Crystal, Space group, Functional, Result
MgAgZn2Se4, P1, DFT-r2SCAN, unit cell volume 391.0 Å³; number of atoms in the cell 16
orthorhombic Al2BaTe4, Cccm, r²SCAN+D4, unit cell volume 994.8 Å³; number of atoms in the cell 28; volume per atom 35.53 Å³
trigonal NbTa3Hf2C6, P-3m1, MS1, cell volume (12 atoms) 137.3 Å³
tetragonal Mn3NiN (manganese nickel nitride), P-4m2, DFT-PBEsol, cell volume V 52.32 Å³; number of atoms in the cell 5; volume per atom 10.46 Å³